DFT results

At the PET-OMat-S (machine-learned potential) level, AgCrS2 in R3m shows a unit-cell volume (hexagonal axes, Z = 3) of 222.1 Å³ and a volume per atom of 18.50 Å³.

At the PET-MAD-S 1.6 (machine-learned potential) level, KTaO3 in Pm-3m shows a unit-cell volume of 63.72 Å³ and a number of atoms in the cell of 5.

At the PBEsol level, BaRhPt<sub>2</sub>Ga<sub>4</sub> in R-3m shows a unit-cell volume (hexagonal axes, Z = 3) of 449.4 Å³ and a volume per atom of 18.72 Å³.

According to PBEsol, tetragonal Hf₂SrBaO₆ in #123 has a unit-cell volume of 140.4 Å³ and a number of formula units Z of 1.

According to MACE-MPA-0 (machine-learned potential), IrNiGeSi in Pm has a unit-cell volume (Z = 2) of 112.1 Å³.

According to PBEsol, Cu<sub>2</sub>ZnHfS<sub>4</sub> in P-42m has a unit-cell volume of 153.7 Å³, a number of atoms in the cell of 8 and a volume per atom of 19.22 Å³.

At the r2SCAN level, GeSe in R-3m shows a unit-cell volume (hexagonal axes, 12 atoms) of 301.4 Å³ and a volume per atom of 25.12 Å³.

According to HSE06, Cu<sub>3</sub>WAs<sub>2</sub> in P-4m2 has a unit-cell volume of 88.82 Å³ and a number of atoms in the cell of 6.

According to PBEsol, CdCoNiPb in F-43m has a unit-cell volume of 247.5 Å³ and a number of formula units Z of 4.

At the PBEsol level, BaCu2HfS4 in I222 shows a unit-cell volume (16 atoms) of 363.0 Å³ and a volume per atom of 22.69 Å³.

At the r2SCAN level, LaPd in P63/mmc shows a unit-cell volume (4 atoms) of 107.5 Å³.

At the r2SCAN level, FeCoAg<sub>2</sub> in P4mm shows a unit-cell volume (Z = 12) of 688.3 Å³.

At the BEEF-vdW level, La3AgAu in Cmcm shows a unit-cell volume (20 atoms) of 602.2 Å³.

At the r2SCAN level, NaAuC<sub>2</sub>N<sub>2</sub> in R-3 shows a unit-cell volume (hexagonal axes, 54 atoms) of 928.9 Å³.

At the SCAN level, PdTeSe in P3m1 shows a unit-cell volume of 65.43 Å³, a number of atoms in the cell of 3 and a volume per atom of 21.81 Å³.

According to LAK, α-BaZn<sub>2</sub>As<sub>2</sub> in Pnma has a unit-cell volume of 487.0 Å³ and a number of atoms in the cell of 20.

At the r²SCAN+rVV10 level, K<sub>2</sub>LiPbBr<sub>5</sub> in Cmc2<sub>1</sub> shows a unit-cell volume of 1120 Å³ and a number of atoms in the cell of 36.

According to SevenNet-l3i5 (machine-learned potential), PrAg7O12 in Im-3 has a unit-cell volume (40 atoms) of 513.7 Å³.

At the AM05 level, MgPb2S2Se in Immm shows a unit-cell volume of 288.5 Å³ and a number of formula units Z of 2.

At the LAK level, MgNbZnNi in F-43m shows a unit-cell volume (Z = 4) of 247.7 Å³ and a volume per atom of 15.48 Å³.

According to r2SCAN, La2RuGaSb in P4/mmm has a unit-cell volume (Z = 1) of 140.9 Å³ and a volume per atom of 28.19 Å³.

At the r²SCAN+U level, Sr2CoWO6 in C2/m shows a unit-cell volume of 250.0 Å³ and a number of atoms in the cell of 20.

According to HSE06, pyrochlore Ho<sub>2</sub>Ti<sub>2</sub>O<sub>7</sub> has a unit-cell volume of 1011 Å³, a number of formula units Z of 8 and a volume per atom of 11.49 Å³.

According to mBEEF, KNaTl<sub>2</sub>I<sub>4</sub> in P2/m has a unit-cell volume of 345.8 Å³, a number of formula units Z of 1 and a volume per atom of 43.22 Å³.